Calculated properties

formula & symmetry & case & method & result \\
\hline
(100)-oriented Al2CoSi2 surface & C2/m & terminated by 2 Al, with Si beneath & DFT (r2SCAN) & outer atoms move out from slab middle (Al) 0.02 Å \\
(111)-oriented thortveitite-type Mg2As2O7 surface & C2/m & O-terminated, with O and Mg beneath & DFT (r2SCAN) & outer atoms move out from slab middle (O) -0.08 Å \\